SrBi₂O₄ [R3̄m]
functional: r²SCAN+rVV10
volume per atom: 19.1 Å3/atom

InSbO4 [Cmmm]
functional: DFT (r2SCAN)
cv at 298 K: 0.371 kJ/(kg K)